First-principles data

We ran GGA-PBEsol on LiNaH<sub>2</sub> (space group P4/mmm) and found that its unit cell volume is 44.38 Å³ and its number of formula units Z is 1. We ran r2SCAN meta-GGA on PtTe2 (space group P-3m1) and found that its unit cell volume is 77.82 Å³ and its number of formula units Z is 1. We ran GGA-PBEsol on SnVS<sub>3</sub>Se (space group Ima2) and found that its unit cell volume (24 atoms) is 521.2 Å³. We ran r2SCAN meta-GGA on hexagonal NiMg<sub>2</sub> and found that its unit cell volume is 301.0 Å³, its number of atoms in the cell is 18 and its volume per atom is 16.72 Å³.